SnSe3 (space group P21/m) by r2SCAN+rVV10 → 44 component of the elastic stiffness tensor in Voigt notation 30.4 GPa, 55 component of the elastic stiffness tensor in Voigt notation 7.3 GPa, 66 component of the elastic stiffness tensor in Voigt notation 12.5 GPa, 15 component of the elastic stiffness tensor in Voigt notation -4.7 GPa, 25 component of the elastic stiffness tensor in Voigt notation 1.8 GPa, 35 component of the elastic stiffness tensor in Voigt notation 3.8 GPa
DyCuW2O8 (space group P-1) by DFT-r2SCAN → 45 component of the elastic stiffness tensor in Voigt notation -15.3 GPa, 46 component of the elastic stiffness tensor in Voigt notation -0.4 GPa, 56 component of the elastic stiffness tensor in Voigt notation 9.2 GPa